First-principles data

| Compound | Space group | System | Functional | Remark | Result |
|---|---|---|---|---|---|
| Y<sub>3</sub>AlO<sub>6</sub> | Cmc2<sub>1</sub>, orthorhombic | Cl<sub>O</sub>, Wyck. 4a, frac. coords. 0 0.45 0.71 | HSE | further charges may be stable | transition level above valence band (+1/-1) 5.16 eV; transition level below conduction band (+1/-1) 0.92 eV |
| Zn<sub>2</sub>TeSe | Cm, monoclinic | Te<sub>Zn</sub>, Wyck. 2a, frac. coords. 0.24 0 0.75 | HSE | - | transition level above valence band (+2/+1) 0.19 eV; transition level below conduction band (+2/+1) 1.91 eV; transition level above valence band (+1/0) 0.67 eV; transition level below conduction band (+1/0) 1.43 eV; transition level above valence band (0/-1) 1.60 eV; transition level below conduction band (0/-1) 0.51 eV |
| monoclinic HfO2 | P21/c | Al on Hf's site next to Ca on Hf's site | PBE0 | the host may rearrange around Al_Hf–Ca_Hf(-1) | transition level above valence band (-1/-3) 2.29 eV |
| Nb2O5 | P1 | S on O's site, site 1a at 0.62 0.4 0.85 | DD-RSH-CAM | further charges may be stable | transition level above valence band (+4/+2) 2.54 eV; transition level below conduction band (+4/+2) 1.48 eV; transition level above valence band (+2/0) 2.80 eV; transition level below conduction band (+2/0) 1.22 eV |
| W<sub>3</sub>MoSe<sub>8</sub> | P-6m2, hexagonal | V<sub>W</sub>, Wyck. 1a, frac. coords. 0 0 0 | HSE | - | transition level above valence band (0/-1) 0.57 eV; transition level below conduction band (0/-1) 0.86 eV; transition level above valence band (-1/-2) 1.06 eV; transition level below conduction band (-1/-2) 0.37 eV |
| Cu2B2SeS3 | C2 | S on B's site | r²SCAN with HSE06 band edges | further charges may be stable | transition level above valence band (-1/-2) 1.76 eV; transition level below conduction band (-1/-2) 0.81 eV; transition level above valence band (-2/-3) 2.27 eV; transition level below conduction band (-2/-3) 0.30 eV |
| Y<sub>2</sub>Mo<sub>3</sub>O<sub>12</sub> (yttrium molybdate) | Pba2, orthorhombic | H<sub>i</sub> | HSE | - | transition level above valence band (+1/0) 4.08 eV; transition level below conduction band (+1/0) 0.96 eV; transition level above valence band (0/-1) 4.78 eV; transition level below conduction band (0/-1) 0.25 eV |
| Ba<sub>3</sub>Lu<sub>4</sub>O<sub>9</sub> | R3, rhombohedral | H<sub>i</sub> | r²SCAN with HSE06 band edges | - | transition level above valence band (+1/-1) 2.96 eV; transition level below conduction band (+1/-1) 2.03 eV |
| Ba3Sc4O9 | R-3m | interstitial O | HSE | - | transition level above valence band (+2/+1) 0.40 eV; transition level below conduction band (+2/+1) 4.55 eV; transition level above valence band (+1/0) 0.44 eV; transition level below conduction band (+1/0) 4.52 eV; transition level above valence band (0/-2) 1.87 eV; transition level below conduction band (0/-2) 3.09 eV |
| cubic scandia | - | Mg<sub>Sc</sub>, 24d site (0.29, 0, 0.25) | HSE | - | transition level above valence band (+1/-1) 1.05 eV; transition level below conduction band (+1/-1) 4.67 eV |
| KScO<sub>2</sub> | R-3m, rhombohedral | Sc<sub>K</sub> | r²SCAN with HSE06 band edges | - | transition level above valence band (+2/+1) 4.22 eV; transition level below conduction band (+2/+1) 1.14 eV; transition level above valence band (+1/0) 4.55 eV; transition level below conduction band (+1/0) 0.82 eV; transition level above valence band (0/-1) 4.95 eV; transition level below conduction band (0/-1) 0.41 eV |
| Cu2Al2SeS3 | C2 | Al on Cu's site | r²SCAN with HSE06 band edges | - | transition level above valence band (+2/0) 1.72 eV; transition level below conduction band (+2/0) 1.13 eV; transition level above valence band (0/-2) 2.82 eV; transition level below conduction band (0/-2) 0.03 eV |